DFT results

CoPt2 (I4/mmm) was studied in SevenNet-l3i5 (machine-learned potential), where its cell volume equals 83.39 Å³ and its number of atoms in the cell equals 6.
Within DFT (PBEsol), AgPd2Sn (C2/m) is found to have a cell volume V of 130.7 Å³ and a number of atoms in the cell of 8.
orthorhombic distrontium germanide was studied in DFT (r2SCAN), where its volume of the unit cell (12 atoms) equals 403.8 Å³ and its volume per atom equals 33.65 Å³.
Within r2SCAN+rVV10, Al3BiO6 (Cmc2_1) is found to have a unit cell volume of 1403 Å³ and a number of formula units Z of 12.
Hg3O2F2 (P42/mbc) was studied in DFT (r2SCAN), where its unit cell volume equals 509.6 Å³ and its number of formula units Z equals 4.
C10H12As2 (P-1) was studied in r2SCAN+D3(BJ), where its volume of the conventional unit cell (Z = 2) equals 510.2 Å³.
BiSbSe3 (Pnma) was studied in HSE06+D3, where its volume of the conventional unit cell (20 atoms) equals 520.4 Å³.
GaInP2 (R3m) was studied in GFN1-xTB (tight binding), where its unit cell volume (hexagonal axes) equals 578.9 Å³ and its number of formula units Z equals 6.
Within DFT (r2SCAN), Al5Ir6Ti (Immm) is found to have a volume of the unit cell (Z = 2) of 329.0 Å³ and a volume per atom of 13.71 Å³.
CeNp5P6 (C2/m) was studied in DFT (r2SCAN), where its unit cell volume equals 584.2 Å³ and its number of formula units Z equals 2.
rock-salt potassium bromide was studied in SCAN+rVV10, where its unit cell volume equals 278.9 Å³, its number of formula units Z equals 4 and its volume per atom equals 34.87 Å³.
Within DFT (PBE), BiNbO6Sr2 (P4/mmm) is found to have a volume of the conventional unit cell (Z = 1) of 155.7 Å³ and a volume per atom of 15.57 Å³.
KLaO6Sn2 (Imm2) was studied in DFT (PBEsol), where its cell volume (Z = 2) equals 266.1 Å³ and its volume per atom equals 13.30 Å³.
CaCl6Pd (R-3m) was studied in PET-OMat-S+D3(BJ) (machine-learned potential), where its cell volume V (hexagonal axes) equals 677.8 Å³ and its number of atoms in the cell equals 24.
Z-phase CrNNb was studied in MACE-MPA-0 (machine-learned potential), where its unit cell volume (Z = 2) equals 67.97 Å³.
Within DFT (r2SCAN), Cs2LaNaP2 (P2_1/m) is found to have a unit-cell volume of 430.2 Å³, a number of formula units Z of 2 and a volume per atom of 35.85 Å³.
Ga4AsN3 (P-43m) was studied in PBE+D3, where its cell volume equals 115.5 Å³, its number of atoms in the cell equals 8 and its volume per atom equals 14.44 Å³.
Within DFT (PBEsol), FeInIr2 (Pm-3m) is found to have a cell volume (16 atoms) of 238.6 Å³ and a volume per atom of 14.91 Å³.
AgHg2InSe4 (I-42m) was studied in r2SCAN+D3(BJ), where its unit cell volume (16 atoms) equals 453.3 Å³.
Within DFT (r2SCAN), FePt4 (I4/m) is found to have a cell volume V (10 atoms) of 148.4 Å³.
NSc3Zr (R3m) was studied in DFT (r2SCAN), where its cell volume (hexagonal axes) equals 573.0 Å³ and its number of formula units Z equals 6.
Within PET-OMat-S (machine-learned potential), NiSn3 (P6_3/m) is found to have a volume of the conventional unit cell (8 atoms) of 182.5 Å³.
Within BEEF-vdW, NaAlSe2 (R-3m) is found to have a conventional cell volume (hexagonal axes) of 259.6 Å³, a number of atoms in the cell of 12 and a volume per atom of 21.63 Å³.
Ca2HfIr4Zr3 (C222) was studied in DFT (r2SCAN), where its cell volume V equals 445.9 Å³ and its number of atoms in the cell equals 20.
Within DFT (r2SCAN), B3Mn7 (P6_3mc) is found to have a cell volume V (Z = 2) of 209.2 Å³.
Within DFT (PBEsol), Ruddlesden–Popper O7Sr3Ti2 (I4/mmm) is found to have a volume of the conventional unit cell of 305.6 Å³, a number of atoms in the cell of 24 and a volume per atom of 12.73 Å³.
GeO4Ti (F-43m) was studied in DFT (PBE), where its conventional cell volume (Z = 4) equals 555.3 Å³.
Within DFT-LDA, C4MoNbTi6 (R3m) is found to have a unit cell volume (hexagonal axes) of 450.5 Å³, a number of formula units Z of 3 and a volume per atom of 12.51 Å³.
NbPdSe (P2_13) was studied in MACE-MPA-0 (machine-learned potential), where its cell volume equals 226.1 Å³ and its number of formula units Z equals 4.
Within r2SCAN+rVV10, Re2Se3S (P-1) is found to have a cell volume of 244.4 Å³, a number of atoms in the cell of 12 and a volume per atom of 20.37 Å³.
GeSSe3Sn (P3m1) was studied in rev-vdW-DF2, where its volume of the unit cell equals 284.5 Å³, its number of formula units Z equals 2 and its volume per atom equals 23.71 Å³.
Al4NbNi15 (P4/mmm) was studied in DFT (r2SCAN), where its unit-cell volume equals 223.4 Å³, its number of atoms in the cell equals 20 and its volume per atom equals 11.17 Å³.